crystal, space group, theory, result
BaLa2O3, "P-3m1, no. 164", AM05, lowest zone-center optical phonon frequency (negative if imaginary) 84.68 1/cm
C14H10Cl2O2, "P-1, no. 2", r2SCAN+rVV10, Cl 3p orbital occupancy per atom 5.1; centre of gravity of the occupied Cl 3p states with respect to the top of the valence band -2.92 eV